DFT results

compound & symmetry & system & method & remark & result \\
\hline
BaSiP2 & C2/c & - & r²SCAN+rVV10 & - & Ba RMS displacement per axis at 0 K 0.043 Å; Si RMS displacement per axis at 0 K 0.048 Å; P RMS displacement per axis at 0 K 0.053 Å \\
MgZr2Ga9 & P4/mmm & - & r²SCAN & - & ε$_2$^inter(0.5 eV) 133; ε$_2$^inter(0.75 eV) 57; ε$_2$^inter(1 eV) 44; ε$_2$^inter(1.25 eV) 39; ε$_2$^inter(1.5 eV) 34; ε$_2$^inter(2 eV) 30 \\
TiCoCuGa & F-43m & - & r²SCAN & - & formation energy -0.3 eV atom⁻¹ \\
TiRu4Sn3 & I4/mmm & - & r²SCAN & metallic, and in good metals electrons carry most of the heat & bulk-to-shear modulus ratio 2.26; longitudinal wave velocity 5.60 km/s; shear wave velocity 2.95 km/s; v$_m$ 3.30 km/s; T$_D$ 391 K; κ$_{min}$ 1.0 W m⁻¹ K⁻¹ \\
GaAlNP & R3m & (0001) plane strained biaxially by -1% & HSE06 & - & volume 15 Å³/atom \\
AuHg$_2$GaS$_4$ & I-42m & - & PET-MAD-S 1.6 (machine-learned potential) & - & lowest optical phonon frequency at Γ (imaginary shown as negative) -35.16 cm⁻¹ \\
Ta$_2$Ga$_5$ & P4/mbm & - & r²SCAN & - & Ta 5d partial density of states at the Fermi level per eV per Ta atom 0.53; Ga 4s partial density of states at the Fermi level per eV per Ga atom 0.038; Ga 4p partial density of states at the Fermi level per eV per Ga atom 0.20 \\
Sr6Se5S & C2/m & (131) surface, ending in Sr6Se5S over Sr6Se5S, from the bulk band edges & r²SCAN+rVV10 & - & VBM depth below vacuum 4.8 eV \\